First-principles data

PBE0 run on AgSc2AsSe2 (space group I-4m2) finished: volume of the unit cell = 335.6 Å³, number of atoms in the cell = 12, volume per atom = 27.97 Å³